We ran r2SCAN with the coupling to phonons on NaCuH3 in I4/mcm and found that its electronic heat capacity coefficient γ_el (r2SCAN functional) is 1.83 mJ/(mol K²).
We ran r2SCAN+rVV10 on monoclinic Pb2Ge10Te11I2 in Cm, no. 8 and found that its ρ_calc is 6.35 g/cm3, its E_hull (compound itself excluded from the hull) is 37 meV per atom and its cohesion energy is 3.24 eV/atom.
We ran r2SCAN meta-GGA on orthorhombic CoNi4B5 in Cmcm, no. 63 and found that its shear modulus of elasticity is 131.9 GPa and its Young's modulus is 343 GPa.
When hexagonal InTi4N3 in P-6m2, no. 187 is calculated with r2SCAN meta-GGA, the E_f is -1.56 eV/atom.